Calculated properties

Cu2CdGeS3Se [Cm]; HSE03; average electron effective mass: 0.15 m_0
Rb3Ag2NiCl9 [P-3m1]; r²SCAN+U+rVV10; net magnetic moment μ: 0.0 μB per atom
Pr2NiZrO6 [P21/c]; r²SCAN+U; ⟨μ_spin(Ni)⟩ including induced moments: 2 Bohr magnetons
Cu2Zn3O4 [Pmc21]; DFT (r2SCAN); theoretical density: 5.96 g/cc; decomposition energy (negative if stable): 106 meV atom⁻¹; cohesive energy E_c: 3.78 eV atom⁻¹; electronic DOS g(E_F): 0.01 per eV per atom
ullmannite-type BiIrSe; DFT (r2SCAN); highest longitudinal piezoelectric constant e: 0.11 C/m²; maximum longitudinal piezoelectric strain constant: 0.8 pC/N; maximum shear piezoelectric response d_shear: 1.4 pC/N; magnitude of the hydrostatic piezoelectric strain constant: 0.0 pC/N; largest longitudinal piezoelectric voltage constant: 3.4 mV m/N; highest electromechanical coupling constant K² (thickness mode): 0.0 %
PuFeSi2 [Cmcm]; DFT (r2SCAN); E_f: -0.5 eV atom⁻¹
Sr3GeS4 [Pmm2]; hybrid DFT (HSE06); calculated smallest direct gap: 1.86 eV; calculated band gap in the presence of spin-orbit coupling: 1.78 eV
NbMoS4 [P-6m2]; r²SCAN+rVV10; average QTAIM atomic volume of Nb: 12.3 Å3; average QTAIM atomic volume of Mo: 12.8 Å3; average QTAIM atomic volume of S: 21.8 Å3
RuIr2Co2, (0001) film, about 10 Å thick (on the ordered crystal's own axes); optB86b-vdW; average DOS within approximately ±0.2 eV of the Fermi level: 1.512 states/eV per atom; electron spin polarization in an energy window around E_F: -6.10 %; maximum local spin moment: 1.104 Bohr magnetons
MgCdAgInS4 [Cm], under +3.6% shear between [001] and [010]; hybrid DFT (HSE06); strong-absorption edge at α = 10 × 10⁴ cm⁻¹: 3.846 eV; spectral reflectance at 589 nm: 17.03 %; index of refraction at 589 nm: 2.396; extinction coefficient at 589 nm: 0.134; index of refraction at 193 nm: 2.495; extinction coefficient at 193 nm: 1.358
CaTaNi10 [Pmmm]; DFT (r2SCAN); principal EFG component V_zz at the Ca site: 2.56 ×10²¹ V/m²; η_Q(Ca): 0.05; size of the Ca NMR quadrupolar coupling C_Q: 2.53 MHz; highest NQR transition frequency for Ca: 0.541 MHz; principal EFG component V_zz at the Ta site: 31.5 ×10²¹ V/m²; η_Q(Ta): 0.22
NbTcO4 [I41md]; DFT (r2SCAN); d_NN(Nb–O): 1.96 Å; d_NN(Tc–O): 1.96 Å
Cs2MnNp2S6 [C2/m]; r²SCAN+rVV10; occupied Np 5f band centre relative to the VBM: -0.87 eV; number of electrons in occupied 3p states per S atom: 4.7; occupied S 3p band centre relative to the VBM: -2.24 eV
Sc3GaS6 [Cmc21]; DFT (r2SCAN); upper-bound estimate of the polarization reversal barrier E_b: 152 meV atom⁻¹; upper bound to the double-well depth of the polar distortion: 123 meV atom⁻¹; upper bound on the ideal switching field: 272 MV/cm; energy of the nonpolar reference structure relative to the polar phase: 123 meV atom⁻¹
Ta2Co3P [P63/mmc]; DFT (r2SCAN); ⟨μ_spin(Ta)⟩ including induced moments: 0.18 Bohr magnetons; ⟨μ_spin(Co)⟩ including induced moments: 0.14 Bohr magnetons
TiO2(B), under +2.25% shear between [001] and [010]; HSE06+BSE; binding energy of the lowest Q = 0 exciton: 0.537 eV; optical gap (lowest bright exciton): 4.027 eV; RI at 589 nm (incl. excitons): 2.455 [experimental value: unstrained TiO2 (anatase, I41/amd): refractive index = 2.6 (at 589 nm, single value); unstrained TiO2 (rutile, P42/mnm): exciton binding energy = 4 meV]
Ba2CuCl6 [P21/c]; hybrid DFT (HSE06); maximum magnitude of the atomic-sphere moment μ(Cu): 0.67 Bohr magnetons
LuSe5 [Cmcm], +3% biaxial strain in the (010) plane; HSE06+D3(BJ); calculated band gap: 0.0 eV
knebelite (MnFeSiO4); r²SCAN+U; average net Bader charge per Mn atom: 1.57 e; average net Bader charge per Fe atom: 1.48 e; average net Bader charge per Si atom: 3.29 e; average net Bader charge per O atom: -1.59 e
ordered In0.25Ga0.5Al0.25As [Pmm2]; DFT (r2SCAN); E_f: -0.5 eV atom⁻¹
LiMnVO4 [Cmcm], for T = 300 K; r²SCAN+U; phonon frequency at 50% of cumulative κ_lat (grain size 100 nm): 97 cm-1; phonon frequency at 90% of cumulative κ_lat (grain size 100 nm): 200 cm-1
MoPAs [C2/m]; DFT-PBEsol; θ_D from elastic constants: 520.5 K
VRh2Cu [Fm-3m]; DFT (r2SCAN); bare intraband plasma frequency ħω_p: 2.69 eV; lowest volume plasmon energy E_p: 9.11 eV; opaque-surface solar absorptance α_sol: 33 %; light transmittance τ_v of a 10 nm layer: 7 %; average interband dielectric loss factor ε″ over the 800–2500 nm band: 56
TiTaGe2Si2 [F222]; PET-OMat-S (machine-learned potential); bulk modulus K: 147 GPa